Computed values

With r²SCAN+U, we obtain for Al2CrO5 [Cmcm, #63] an energy above hull of 62 meV/atom and a density of 3.92 g/cm³.

With r²SCAN+rVV10, we obtain for CaSe4Br6 [P-1] an energy above hull of 44 meV/atom, a cohesive energy of 2.64 eV/atom and a density of 4.23 g/cm³.